Calculated properties

When Tl2PdHgI6 (C2/m) is calculated with SevenNet-l3i5 (machine-learned potential), the cell volume V (Z = 2) is 870.3 Å³ and the volume per atom is 43.52 Å³.
When MgAgInSe2S (P1) is calculated with PBEsol, the cell volume V (6 atoms) is 154.1 Å³.